First-principles data

At the r2SCAN+rVV10 level, the sodium thallium thorium chloride NaTlThCl₆ (P3̄1c) shows an average atomic basin volume of sodium from Bader analysis of 9.1 Å³, an average atomic basin volume of thallium from Bader analysis of 32.8 Å³, an average atomic basin volume of thorium from Bader analysis of 20.2 Å³ and an average atomic basin volume of chlorine from Bader analysis of 36.3 Å³. According to r²SCAN, intermetallic Ca₂Ir₂InSn₃ (Cm) has an average atomic basin volume of calcium from Bader analysis of 13.9 Å³, an average atomic basin volume of iridium from Bader analysis of 26.8 Å³, an average atomic basin volume of indium from Bader analysis of 23.2 Å³ and an average atomic basin volume of tin from Bader analysis of 24.5 Å³. At the r²SCAN level, MnCo3Ga2 (P-3m1) shows an average atomic basin volume of manganese from Bader analysis of 10.3 Å³, an average atomic basin volume of cobalt from Bader analysis of 12.0 Å³ and an average atomic basin volume of gallium from Bader analysis of 11.6 Å³. According to r²SCAN, the thallium chromium hafnium sulfide Tl₃Cr₂HfS₆ (C2/m) has an average atomic basin volume of thallium from Bader analysis of 28.7 Å³, an average atomic basin volume of chromium from Bader analysis of 9.8 Å³, an average atomic basin volume of hafnium from Bader analysis of 12.1 Å³ and an average atomic basin volume of sulfur from Bader analysis of 24.4 Å³. According to r²SCAN, intermetallic EuScIn₆ (P4/mmm) has an average atomic basin volume of europium from Bader analysis of 20.1 Å³, an average atomic basin volume of scandium from Bader analysis of 13.6 Å³ and an average atomic basin volume of indium from Bader analysis of 26.7 Å³. According to r2SCAN+rVV10, C4H14F4N2O2V (P-1) has an average atomic basin volume of nitrogen from Bader analysis of 10.1 Å³, an average atomic basin volume of hydrogen from Bader analysis of 3.8 Å³, an average atomic basin volume of vanadium from Bader analysis of 7.2 Å³, an average atomic basin volume of carbon from Bader analysis of 7.5 Å³, an average atomic basin volume of oxygen from Bader analysis of 16.4 Å³ and an average atomic basin volume of fluorine from Bader analysis of 14.9 Å³. At the r2SCAN+rVV10 level, C₁₀H₈N₄I₄ (P1̄) shows an average atomic basin volume of carbon from Bader analysis of 9.9 Å³, an average atomic basin volume of hydrogen from Bader analysis of 6.1 Å³, an average atomic basin volume of nitrogen from Bader analysis of 14.2 Å³ and an average atomic basin volume of iodine from Bader analysis of 45.1 Å³. According to r²SCAN, intermetallic Sc₃Cu₃Bi₄ (I4̄3d) has an average atomic basin volume of scandium from Bader analysis of 13.0 Å³, an average atomic basin volume of copper from Bader analysis of 17.4 Å³ and an average atomic basin volume of bismuth from Bader analysis of 31.2 Å³.